Formula	Theory	Remark	Result
HgIn(11-20)/TiN(100)	r2SCAN+rVV10	-	work of separation W_sep 0.981 J m-2; shortest distance across the interface 3.04 Å; ΔΦ (HgIn relative to TiN) 1.24 eV
Zr9S2(001)/TiC(100)	r2SCAN+rVV10	-	work of separation W_sep 3.15 J m-2; shortest distance across the interface 2.18 Å; ΔΦ (Zr9S2 relative to TiC) -0.970 eV
P63/mmc Cr2AlC(0001) on P6/mmm LaZn5(0001), fit 2	r2SCAN+rVV10	-	work of separation W_sep 4.26 J m-2; shortest distance across the interface 2.59 Å; ΔΦ (Cr2AlC relative to LaZn5) 0.139 eV
Im-3m Na(110) on P63/mmc Ho(10-11)	r2SCAN+rVV10	-	work of separation W_sep 1.02 J m-2; shortest distance across the interface 3.48 Å; ΔΦ (Na relative to Ho) -0.381 eV
V5Si3(110)/Mg3Sb2(0001)	r2SCAN+rVV10	this method failed a lab check: work of separation	work of separation W_sep 2.03 J m-2
Zr3O(0001)/MgCl2(0001)	r2SCAN+rVV10	this method failed a lab check: work of separation	work of separation W_sep 0.231 J m-2
cubic LaAlO3(100)/CaGeN2(001)	r2SCAN+rVV10	-	work of separation W_sep 2.57 J m-2; shortest distance across the interface 1.88 Å; interface dipole 0.353 eV
SnWO4(010)/AgAlTe2(101)	r2SCAN+rVV10	-	work of separation W_sep 0.35 J m-2; shortest distance across the interface 2.40 Å; interface dipole -0.57 eV
Fd-3m Mg2GeO4(111) on Pnma SrZnO2(001)	r2SCAN+rVV10	-	work of separation W_sep 2.78 J m-2; shortest distance across the interface 1.96 Å; interface dipole 2.18 eV
Cmcm ZrGe2(010) on Fm-3m SrS(100)	r2SCAN+rVV10	this method failed a lab check: work of separation	work of separation W_sep 0.847 J m-2
Pmmn Cu3Sn(021) on Fm-3m TiN(100), fit 2	r2SCAN+rVV10	-	work of separation W_sep 1.27 J m-2; shortest distance across the interface 2.03 Å; ΔΦ (Cu3Sn relative to TiN) 1.71 eV
P63/mmc BaAgP(0001) on P-3m1 CaCd2As2(0001)	r2SCAN+rVV10	-	work of separation W_sep 0.98 J m-2; shortest distance across the interface 2.61 Å; interface dipole -1.42 eV
Fm-3m Au(111) on R-3c Ti2O3(0001)	r2SCAN+rVV10	-	work of separation W_sep 2.18 J m-2; shortest distance across the interface 2.79 Å; ΔΦ (Au relative to Ti2O3) 1.73 eV
Ti2InN(0001)/NiSb2(010)	r2SCAN+rVV10	-	work of separation W_sep 2.83 J m-2; shortest distance across the interface 2.56 Å; ΔΦ (Ti2InN relative to NiSb2) 0.12 eV
Ir(111)/tetragonal zirconia-type ZrO2(101)	r2SCAN+rVV10	this method failed a lab check: a work of adhesion's change between two substrates	work of separation W_sep 1.47 J m-2; interfacial work of adhesion (bounded above by 2γ of the metal) 1.47 J m-2; Young's contact angle 120 deg
GaP(110)/orthorhombic BiVO4(010)	r2SCAN+rVV10	-	work of separation W_sep 0.47 J m-2; shortest distance across the interface 1.94 Å; interface dipole 0.29 eV